Ga7BN8 (space group #8), point defect N_Ga, site 4b at 0.27 0.25 0.51 / HSE06 (remark: further charges may be stable) / E_rel (e⁻ capture at q = +1) 0.70 eV / average vibrational quantum for electron capture by a centre of charge +1 73 meV / lower limit on the Huang–Rhys factor for electron capture by a center of charge +1 9.6